Computed values

Formula	Space group	Functional	Result
potassium erbium indium bromide (KErIn₂Br₆)	R3	r²SCAN+rVV10	cell volume V (hexagonal axes) 1059 Å³; number of formula units Z 3
LiNiP	P4/nmm	DFT (r2SCAN)	cell volume V (6 atoms) 79.83 Å³
Ba₃GaPO₇	P6₃mc	DFT-PBE	cell volume V 447.1 Å³; number of atoms in the cell 24
zirconium niobium telluride (ZrNb₂Te₆)	C2/m	r²SCAN+rVV10	cell volume V (Z = 2) 505.1 Å³; volume per atom 28.06 Å³
ordered W₀.₇₅Mo₀.₂₅Te₂	Pm	vdW-DF-cx	cell volume V 305.7 Å³; number of atoms in the cell 12
zinc hydride (ZnH₂)	I4̄2d	DFT (r2SCAN)	cell volume V (12 atoms) 143.5 Å³
Cs₂KHTe	P4/mmm	r²SCAN+rVV10	cell volume V (Z = 1) 184.7 Å³
yttrium gallium nitride (YGa₅N₆)	P3m1	PET-MAD-S 1.6 (machine-learned potential)	cell volume V (12 atoms) 148.9 Å³; volume per atom 12.41 Å³